Formula; Symmetry; Theory; Unit cell volume [Å³]; Number of formula units Z
N2TaZr; P-3m1, #164; PET-OMat-S (machine-learned potential); 47.09; 1